DFT results

Compound	Space group	System	Functional	Remark	Result
trigonal Pt₉NiMn₂	P3̄m1	+2.4% biaxial strain in the (0001) plane, other dimensions held	DFT-r2SCAN	-	N(E) within ~0.4 eV of EF 0.849 states/eV per atom; spin polarisation of the electronic states near the Fermi level -10.54 %; largest local magnetic moment (spin contribution) 4.222 Bohr magnetons; strain energy per atom 25.89 meV atom⁻¹; avg. in-plane stress (+ = tension) 10.86 GPa
triclinic Pb₂K₆O₅	P1̄	-	DFT-r2SCAN	without LO-TO splitting	highest Γ-point phonon frequency 501 cm-1
orthorhombic AuRb₄H₃	Pmmm	-	r2SCAN + spin-orbit coupling	-	valence-band spin splitting 0.00 meV; spin-splitting parameter α of the valence band 0.00 eV Å; spin-splitting energy ΔE (CB) 0.00 meV; coefficient α of the linear-in-k spin splitting in the conduction band 0.00 eV Å
cubic ordered Mg₀.₂₅Hg₀.₇₅Te	P4̄3m	temperature: 600, bands: hse06, carriers: holes, doping: 19	phonons at Γ and the response to a field (r2SCAN+rVV10)	-	ε_static as supplied to AMSET 18.0; ħω_po 11 meV
rhombohedral Np₃LiCs₂O₁₂	R3̄m	-	DFT-r2SCAN	-	electron mass m* in the basal (ab) plane 28 mₑ
tetragonal Ir₂NiHf	P4/mmm	-	DFT-r2SCAN	-	η of the EFG at Hf 0.00; electric field gradient Vzz at Ni 1.71 ×10²¹ V/m²; η of the EFG at Ni 0.00
La3Ir2Pt2Ge4	Immm	-	DFT-r2SCAN	-	G-modulus 50.9 GPa; Young's modulus 135 GPa; transverse contraction ratio 0.32; D_calc 10.7 g/cc; bulk modulus under hydrostatic loading 126 GPa; universal anisotropy index (5G_V/GR + KV/KR − 6) 0.12
tetragonal Fe₂Sr₃O₄Cl₂	I4/mmm	-	r2SCAN+U	-	single-axis rms displacement u_rms (Sr, 0 K) 0.041 Å; single-axis rms displacement u_rms (Fe, 0 K) 0.041 Å; single-axis rms displacement u_rms (O, 0 K) 0.061 Å; single-axis rms displacement u_rms (Cl, 0 K) 0.058 Å
V(110) deposited on fluorite-type ThO₂(110)	-	-	r2SCAN+rVV10	-	interfacial distance 1.44 Å
CaCoNi	Imma	-	DFT-r2SCAN	-	net magnetization 0.43 T; spin polarisation P(EF) -46 %
ScHf2Zn9	R-3m	-	DFT-r2SCAN	-	unsigned on-site spin magnetic moment (Sc, w/ SOC) 0.17 Bohr magnetons; unsigned on-site spin magnetic moment (Hf, w/ SOC) 0.40 Bohr magnetons; total spin moment M_spin with spin–orbit coupling (SOC) 1.70 μB per formula unit
benitoite-type BaSi₄O₉	-	Hᵢ	DD-RSH-CAM	-	(+1/−1) thermodynamic transition level above the valence band edge 6.03 eV; (+1/−1) thermodynamic transition level below the conduction band edge 2.47 eV